Simulation summary

GaCuF5 [No. 71]; DFT (r2SCAN); energy above the ground-state hull 62 meV/atom; energy of cohesion 3.97 eV per atom; ρ 4.42 g/cc
K2CdTe2O6 [No. 166]; DFT (r2SCAN); energy above the ground-state hull 18 meV/atom; energy of cohesion 3.65 eV per atom; ρ 4.57 g/cc; E_form (SOC) -1.429 eV per atom
Pb2SmAl3O8 [Pn-3m]; DFT (r2SCAN) (remark: 4f levels left out); energy above the ground-state hull 18 meV/atom; ρ 5.98 g/cc; E_form (SOC) -2.776 eV per atom
C7H5FO2 [No. 14]; r²SCAN+rVV10; energy above the ground-state hull 224 meV/atom; energy of cohesion 5.26 eV per atom; ρ 1.58 g/cc
Rb2CaTa2O7 [I4/mmm]; DFT (r2SCAN); energy above the ground-state hull 0.0 meV/atom; energy of cohesion 6.23 eV per atom; ρ 6.39 g/cc; E_form (SOC) -2.943 eV per atom
Rb2MgGeBr6 [Fm-3m]; r²SCAN+rVV10; energy above the ground-state hull 41 meV/atom; energy of cohesion 3.12 eV per atom; ρ 3.96 g/cc
UTl2OF5 [No. 107]; r²SCAN+rVV10; energy above the ground-state hull 103 meV/atom; energy of cohesion 4.88 eV per atom; ρ 7.53 g/cc; E_form (SOC) -2.847 eV per atom
BiMgF5 [Immm]; DFT (r2SCAN); energy above the ground-state hull 123 meV/atom; energy of cohesion 4.21 eV per atom; ρ 5.07 g/cc; E_form (SOC) -2.925 eV per atom
Mn2ZnO4 [No. 88]; r²SCAN+U; energy above the ground-state hull 19 meV/atom; ρ 5.30 g/cc; vs measured: Mn2ZnO4 (hetaerolite, tetragonal, I41/amd): density = 5.18 g/cm³ (specific gravity of mineral)
V2RaO6 [No. 21]; DFT (r2SCAN); energy above the ground-state hull 0.0 meV/atom; energy of cohesion 5.91 eV per atom; ρ 4.74 g/cc; E_form (SOC) -2.817 eV per atom
AcCeLi2Te4 [No. 10]; r²SCAN+rVV10; energy above the ground-state hull 43 meV/atom; energy of cohesion 4.22 eV per atom; ρ 5.74 g/cc; E_form (SOC) -1.536 eV per atom
NaNiAlF6 [P42nm]; r²SCAN+U; energy above the ground-state hull 27 meV/atom; ρ 3.69 g/cc